Computed values

| formula | symmetry | theory | calculated density [g/cm^3] | energy above the convex hull of competing phases [meV/atom] | energy of cohesion [eV/atom] | DOS at E_F [per eV per atom] |
|---|---|---|---|---|---|---|
| VMn₂Ru₄Sn | P4/mmm, No. 123 | DFT-r2SCAN | 9.98 | 6 | 5.19 | 0.61 |